First-principles data

NiCu7 (space group C2/m) | PET-OMat-S (machine-learned potential) | conventional cell volume 186.0 Å³ | number of atoms in the cell 16
C16H12N4O4Zn (space group C2/c) | r2SCAN+rVV10 | conventional cell volume 1464 Å³ | number of formula units Z 4
triclinic GaReI6 (space group No. 2) | r2SCAN+rVV10 | conventional cell volume (48 atoms) 2025 Å³
WMo5 (space group P4/mmm) | DFT (PBEsol) | conventional cell volume 92.46 Å³ | number of atoms in the cell 6
monoclinic Ca2HfZrSbP3 (space group No. 6) | r2SCAN meta-GGA | conventional cell volume 182.3 Å³ | number of formula units Z 1
Ga8P4As3Sb (space group P3m1) | MACE-MPA-0 (machine-learned potential) | conventional cell volume 368.2 Å³ | number of formula units Z 1 | volume per atom 23.01 Å³
Rb2Ba2GaBi3 (space group Pm) | r2SCAN meta-GGA | conventional cell volume (Z = 1) 351.0 Å³
trigonal ordered Mg0.25Zn0.75O (space group No. 156) | SevenNet-l3i5 (machine-learned potential) | conventional cell volume 98.93 Å³ | number of atoms in the cell 8
tetragonal Hf2ZrGeO8 (space group No. 111) | LAK | conventional cell volume 130.8 Å³ | number of atoms in the cell 12
monoclinic Gd2Zn2O5 (space group No. 6) | r2SCAN meta-GGA | conventional cell volume (Z = 8) 967.0 Å³
2H-molybdenum disulphide | r2SCAN+rVV10 | conventional cell volume 108.4 Å³ | number of atoms in the cell 6
triclinic Ni6Au3Ga2 (space group No. 2) | r2SCAN meta-GGA | conventional cell volume 287.8 Å³ | number of formula units Z 2 | volume per atom 13.08 Å³
LaFe2C2 (space group Fmmm) | r2SCAN meta-GGA | conventional cell volume 246.5 Å³ | number of formula units Z 4 | volume per atom 12.32 Å³
orthorhombic MgNiBi2 (space group No. 63) | r2SCAN meta-GGA | conventional cell volume (16 atoms) 374.4 Å³
L12 Pt3Al | r2SCAN meta-GGA | conventional cell volume (Z = 1) 58.84 Å³ | volume per atom 14.71 Å³
cubic NiPtCuZn (space group No. 216) | r2SCAN meta-GGA | conventional cell volume 201.4 Å³ | number of formula units Z 4
rhombohedral aluminum nitride (AlN) (space group No. 160) | r2SCAN+D3(BJ) | conventional cell volume (hexagonal axes) 309.8 Å³ | number of formula units Z 15 | volume per atom 10.33 Å³
monoclinic Cs4Co3FeO8 (space group No. 8) | r2SCAN+U | conventional cell volume 621.1 Å³ | number of atoms in the cell 32 | volume per atom 19.41 Å³
orthorhombic Y2Ni2Ga (space group No. 71) | r2SCAN meta-GGA | conventional cell volume (10 atoms) 183.5 Å³
orthorhombic HgTlTe (space group No. 62) | optB88-vdW | conventional cell volume (12 atoms) 390.4 Å³ | volume per atom 32.53 Å³
CaAu11Sn (space group C2/m) | r2SCAN meta-GGA | conventional cell volume 507.8 Å³ | number of atoms in the cell 26 | volume per atom 19.53 Å³
hexagonal Cd3SeC3 (space group No. 187) | SevenNet-l3i5 (machine-learned potential) | conventional cell volume 118.9 Å³ | number of atoms in the cell 7
tetragonal Mg2HfAl (space group No. 123) | HSEsol | conventional cell volume 77.06 Å³ | number of formula units Z 1 | volume per atom 19.26 Å³
tetragonal Y2SiS (space group No. 123) | r2SCAN+SOC | conventional cell volume (4 atoms) 92.65 Å³